formula  space group  theory  unit cell volume (4 atoms) [Å³]
CoAgCu2  P4/mmm  EAM (force field)  53.56